Simulation summary

an amorphous solid of 7.1% H, 92.9% Si by atoms, at 2.4 g/cm³ was studied in r2SCAN+rVV10 (remark: a learned potential made the glass), where its harmonic specific heat at 500 K equals 0.853 kJ/(kg K) and its harmonic specific heat at 600 K equals 0.878 kJ/(kg K).

Within r2SCAN+rVV10, Rb3NbPo4 in I-43m is found to have a computed SOC-corrected minimum direct gap of 0.62 eV.

C8H14AgNO5S in P-1 was studied in r2SCAN+rVV10, where its electric field gradient Vzz at Ag equals -16.9 ×10²¹ V/m², its asymmetry parameter η of the Ag EFG tensor equals 0.38, its electric field gradient Vzz at N equals -4.92 ×10²¹ V/m², its asymmetry parameter η of the N EFG tensor equals 0.82, its N NQCC (absolute value) equals 2.43 MHz and its highest pure quadrupole resonance frequency of nitrogen equals 2.32 MHz.

Y₃BC₃ in P4/mmm, tetragonal was studied in DFT-HSE06, where its computed energy band gap equals 0.00 eV.